r2SCAN+rVV10 with HSE06 band edges predicts that an As antisite on the In site (As_In) in chalcopyrite In0.5Al0.5As (in the growth environment that most promotes this defect) has a defect formation energy at the valence band maximum (q = +2) of 0.36 eV, a defect formation energy at the valence band maximum (q = +1) of 0.64 eV, a defect formation energy at the valence band maximum (q = 0) of 1.36 eV, a defect formation energy at the valence band maximum (q = -1) of 3.21 eV and a defect formation energy at the valence band maximum (q = -2) of 5.17 eV.
r2SCAN with HSE06 band edges predicts that Zr on the Nd site (Zr_Nd) in NdMoO4Br [P-1, No. 2] (Wyckoff 2i, x = 0.1, y = 0.36, z = 0.23, growth conditions giving the defect its lowest formation energy) (remark: further charges may be stable) has a defect formation energy at the valence band maximum (q = +1) of -0.09 eV and a defect formation energy at the valence band maximum (q = 0) of 1.84 eV.